Simulation summary

HISS run on HfGeO4 [P-421m], (100) surface, 4.6 Å film finished: surface ionization energy = 9.61 eV
hybrid DFT (HSE06) run on monoclinic Nb2SiTe4(001) [P2_1/c], terminated by 2 Te, with Nb2Si beneath, from the bulk band edges finished: surface ionization energy = 4.56 eV
DFT (r2SCAN) run on monoclinic Na(O2)2(102) [P2/m] finished: surface ionization energy = 5.01 eV
hybrid DFT (HSE06) run on monoclinic GaVO4 (gallium vanadate) [C2/m], (100) facet, O-terminated, with V beneath, from the bulk band edges finished: surface ionization energy = 10.06 eV
DFT (r2SCAN) run on tetragonal magnesium zinc sulfide (MgZnS2) [P-4m2], (100) facet, ZnS-terminated, with MgS beneath, from the bulk band edges finished: surface ionization energy = 6.88 eV
r2SCAN+rVV10 run on monoclinic cesium yttrium cadmium telluride (CsYCd2Te4) [C2/m], (001) facet finished: surface ionization energy = 3.60 eV
hybrid DFT (HSE06) run on CaMgB14 [Imma], (110) surface, ending in half a plane of Mg over 2 B, from the bulk band edges finished: surface ionization energy = 5.35 eV
DFT (r2SCAN) run on K2Y4Cu4Se9 [C2/m], (001) surface, ending in Se over KCu, from the bulk band edges finished: surface ionization energy = 4.20 eV
DFT (r2SCAN) run on orthorhombic La(CN2)F(110) [Cmcm], F-terminated, with La beneath, from the bulk band edges finished: surface ionization energy = 5.65 eV
DFT (r2SCAN) run on monoclinic BaI2O6(110) [C2/c], t_film = 12.3 Å finished: surface ionization energy = 6.67 eV
DFT (r2SCAN) run on tetragonal calcium beryllium nitride (Ca2BeN2) [I4/mmm], (100) facet, t_film = 3.5 Å finished: surface ionization energy = 1.76 eV
DFT (r2SCAN) run on trigonal strontium lead telluride (SrPb2Te3) [P-3m1], (11-20) facet, t_film = 11.5 Å finished: surface ionization energy = 4.53 eV
DFT (r2SCAN) run on AgAuP3 [C2/m], (001) surface, ending in half a plane of Ag over P, from the bulk band edges finished: surface ionization energy = 4.88 eV
HISS run on monoclinic Bi3SbTe6(010) [P2_1/m], t_film = 8.6 Å finished: surface ionization energy = 5.39 eV
DFT (r2SCAN) run on tetragonal BeZnSi2As4(101) [I-4], terminated by a half layer of As, with Zn beneath, from the bulk band edges finished: surface ionization energy = 4.78 eV
DFT (r2SCAN) run on half-Heusler LiAlSi(100), Si-terminated, with LiAl beneath, from the bulk band edges finished: surface ionization energy = 4.87 eV
hybrid DFT (HSE06) run on 2H-AgGaO2 [P63/mmc], (21-30) surface, ending in AgO2 over 2 Ga, from the bulk band edges finished: surface ionization energy = 6.04 eV
hybrid DFT (HSE06) run on monoclinic Ca5GeSe6(10-1) [C2/m], Ca5GeSe6-terminated, with Ca5GeSe6 beneath, from the bulk band edges finished: surface ionization energy = 5.04 eV
r2SCAN+rVV10 run on tetragonal ZrP2O6S(110) [I-42d] finished: surface ionization energy = 7.95 eV
SCAN+rVV10 run on orthorhombic CaO2 (calcium peroxide) [Immm], (001) facet, t_film = 6.8 Å finished: surface ionization energy = 3.86 eV
hybrid DFT (HSE06) run on Ba2LaMoO6 [C2/m], (31-1) surface, ending in O over O and O, from the bulk band edges finished: surface ionization energy = 3.97 eV
HSEsol run on orthorhombic potassium copper vanadium sulfide (K2CuVS4) [Fddd], (100) facet, t_film = 5.3 Å finished: surface ionization energy = 4.27 eV
hybrid DFT (HSE06) run on rhombohedral PbSb2Te4(0001) [R-3m], Te-terminated, with Sb beneath, from the bulk band edges finished: surface ionization energy = 4.89 eV
hybrid DFT (HSE06) run on monoclinic V2O5 (vanadium(V) oxide) [C2/m], (001) facet, O-terminated, with V beneath, from the bulk band edges finished: surface ionization energy = 9.49 eV